r2SCAN+rVV10 run on Sn2WO5 (P2_1/c, No. 14) finished: energy above the convex hull = 29 meV per atom, cohesive energy (E_coh) = 5.59 eV per atom, volumetric mass density = 6.36 g cm⁻³, formation enthalpy with spin-orbit coupling = -1.880 eV per atom
r2SCAN+rVV10 run on C3H3BrN2 (P2_1/c, No. 14) finished: energy above the convex hull = 301 meV per atom, cohesive energy (E_coh) = 4.59 eV per atom, volumetric mass density = 2.22 g cm⁻³